Sr2Zr7O16 in R-3; r2SCAN meta-GGA; unit cell volume (hexagonal axes) 957.0 Å³; number of formula units Z 3
Cl₂K₄O in I4/mmm, no. 139; DFT-LDA; unit cell volume 372.8 Å³; number of formula units Z 2; volume per atom 26.63 Å³